First-principles data

Crystal & Space group & System & Method & Remark & Result \\
\hline
triclinic Cl₆HgPuRb₂ & P-1, no. 2 & - & r2SCAN+rVV10 & - & effective mass of holes at an angle of 5° to [1−11] 1.3 m0; effective mass of holes at an angle of 20° to [10−1] 3.3 m0; hole effective mass at 8° from the b axis 5.4 m0 \\
47.1La₂O₃-42.6MgO-10.3SiO₂ glass (mol%) & - & - & r2SCAN+rVV10 & a learned potential made the glass & Cahill-Pohl lower limit to the thermal conductivity at 300 K 0.78 W/m·K; high-T Cahill-Watson-Pohl minimum thermal conductivity 0.85 W/m·K; P-wave velocity VP 4.75 km s⁻¹; transverse sound speed cT 2.35 km s⁻¹ \\
orthorhombic KSe₆Th₂ & Immm, no. 71 & - & r2SCAN+rVV10 & - & bulk modulus K 44 GPa \\
Rb2KHoF6 & P21/c & - & r²SCAN & - & Vzz(Rb) -2.55 ×10²¹ V/m²; Rb quadrupolar asymmetry parameter ηQ 0.24; absolute value of eQV_zz/h at the rubidium nucleus 8.23 MHz; highest ν_NQR(Rb) 4.16 MHz; Vzz(K) -0.57 ×10²¹ V/m²; K quadrupolar asymmetry parameter ηQ 0.64 \\
Ta9IrSb2 & I4/mmm & - & r2SCAN+rVV10 & - & mean atomic volume 17.8 Å³/atom \\
monoclinic KBiW₂O₈ (potassium bismuth double tungstate) & C2/c, no. 15 & - & r²SCAN & - & elastic constant C44 42.7 GPa; elastic constant C55 47.8 GPa; elastic constant C66 24.4 GPa; elastic constant C15 -1.9 GPa; elastic constant C25 14.7 GPa; elastic constant C35 20.3 GPa \\
tetragonal CuFe₂InSe₄ & I-42m, no. 121 & point defect Cd_In, 1 out of 4 & PBEsol+DMFT & - & largest persistent d-electron local moment in the paramagnet 3.851 Bohr magnetons; max. d-shell μ_inst 3.888 Bohr magnetons \\
orthorhombic Te₅Y & Cmcm, no. 63 & - & r2SCAN+rVV10 & - & unscreened Drude ħω_p 3.49 eV; minimum unscreened plasma energy over polarizations 0.28 eV; first (lowest) plasmon energy 16.22 eV; plasmonic quality factor −ε1/ε2 at 633 nm 0.44; absorptance averaged over the solar spectrum in the opaque limit 51 % \\
monoclinic AlO₄Ru(010) surface & P2₁/c, no. 14 & terminated by 2 O, with AlRu beneath, from the bulk band edges & r²SCAN & - & surface electron affinity χ 6.80 eV \\
rhombohedral Ga₂Sr₂Zn₁₅ & R-3m, no. 166 & - & r²SCAN & - & average Bader volume of Sr 18.1 Å³; average Bader volume of Zn 16.3 Å³; average Bader volume of Ga 18.0 Å³ \\
orthorhombic Au₁₄GaGe & Amm2, no. 38 & - & r²SCAN & - & per-atom electron population of the occupied Au(5d) states 9.7; DOS-weighted average of E − EF over occupied Au 5d states -4.37 eV; per-atom electron population of the occupied Ga(4s) states 1.4; DOS-weighted average of E − EF over occupied Ga 4s states -6.26 eV; per-atom electron population of the occupied Ga(4p) states 2.3; DOS-weighted average of E − EF over occupied Ga 4p states -4.55 eV \\
bixbyite diindium trioxide & - & C_O-F_O complex & HSE & - & defect magnetic moment μ in the q = +3 state 0 Bohr magnetons; defect magnetic moment μ in the q = +1 state 0 Bohr magnetons; defect magnetic moment μ in the q = -1 state 0 Bohr magnetons \\